r²SCAN+rVV10 run on cubic Na3CaCl3 (sodium calcium chloride) (space group Pm-3m, no. 221) finished: ΔE_f = -1.6 eV per atom
PBEsol+D3(BJ) run on magnesite (MgCO3) (space group R-3c) finished: ΔE_f = -2.2 eV per atom [measured: formation enthalpy = -261.7 kcal/mol (298 K)]
r²SCAN+rVV10 run on tetragonal KLiCdTe2 (potassium lithium cadmium telluride) (space group I-4m2, no. 119) finished: ΔE_f = -1.0 eV per atom
r²SCAN run on monoclinic Cu2InVS4 (copper indium vanadium sulfide) (space group P2, no. 3) finished: ΔE_f = -0.7 eV per atom
PBEsol run on orthorhombic Y2Ru2SnC (yttrium ruthenium tin carbide) (space group Immm, no. 71) finished: ΔE_f = -0.4 eV per atom
r²SCAN run on tetragonal ZrNi4P2 (zirconium nickel phosphide) (space group P42/mnm, no. 136) finished: ΔE_f = -0.8 eV per atom
r²SCAN+rVV10 run on hexagonal Pd2SbTe (space group P-6m2, no. 187) finished: ΔE_f = -0.4 eV per atom
r²SCAN+rVV10 run on rhombohedral ordered InTe0.5S0.5 (space group R3m, no. 160) finished: ΔE_f = -0.5 eV per atom